Within rSCAN, L12 Fe3Ga is found to have a total magnetization per formula unit of 7.21 μB.

KSnSb in P3m1 was studied in HSE06, where its total magnetic moment per formula unit equals 0.00 μB.

CuSc2TaN4 in P2_1/m was studied in r²SCAN, where its magnetic moment equals 0.00 μB/formula unit.

enargite-type Cu3SbS4 was studied in r2SCAN+rVV10, where its total magnetic moment equals 0.00 μB per formula unit.

Cs2Y2(SeO5)(SeO4)2 in C2/c was studied in r²SCAN, where its net moment per formula unit equals 0.00 μB.

Hf4FeN2 in Cmcm was studied in r²SCAN, where its total spin moment per formula unit equals 0.00 μB.

Rb2MnOF4 in Cmcm was studied in r²SCAN, where its magnetic moment per formula unit equals 0.00 μB.

Within PBE, Hf9Fe8Ni3 in I4/m (remark: another spin order may be lower) is found to have a net magnetic moment of 2.36 μB/formula unit.

tin monoxide (SnO) in Pbca was studied in HSE06, where its total spin moment per formula unit equals 0.00 μB.

Within r2SCAN+rVV10, hafnia (HfO2) in P2_1/m is found to have a total spin moment of 0.00 μB/formula unit.

BaPd2Ge2 in I4/mmm was studied in r²SCAN, where its net moment equals 0.00 μB/formula unit.

Within r²SCAN, Ni8Be3AlSi4 in R3 is found to have a total magnetic moment per formula unit of 0.00 μB.

Mg3Co4Ga in P4/mmm was studied in LDA (remark: another spin order may be lower), where its magnetic moment equals 1.33 μB/formula unit.

Within BLYP, Nb2Mn3Al in P4/mmm (remark: another spin order may be lower) is found to have a total spin moment of 1.73 μB/formula unit.

La3Cr2N6 in I4/mmm was studied in PBEsol+SOC (remark: doubtful), where its total magnetic moment per formula unit equals 0.16 μB.

Within r²SCAN, Sc2Fe in I4/mmm is found to have a magnetic moment per formula unit of 0.00 μB.

Within PBE, beryllium metaphosphate (BeP2O6) in I4_122 is found to have a total spin moment of 0.00 μB per formula unit.

Within r²SCAN, Li4GeIrO6 in C2 is found to have a magnetic moment per formula unit of 0.00 μB.

VS3 in P-1 was studied in r2SCAN+D3(BJ), where its total magnetic moment equals 0.00 μB/formula unit.

Tl3AgTe2 in P2_1/c was studied in r2SCAN+rVV10, where its total spin moment per formula unit equals 0.00 μB.

Within r²SCAN, RbLaO2 in R-3m is found to have a magnetic moment of 0.00 μB per formula unit.

Ag2ZnCl4 in Pnma was studied in r²SCAN, where its total magnetic moment per formula unit equals 0.00 μB.

Within r²SCAN, Al2V4O13 in C2/m is found to have a magnetic moment of 0.00 μB/formula unit.

zincblende magnesium telluride was studied in HSE06+D3, where its total magnetic moment equals 0.00 μB/formula unit.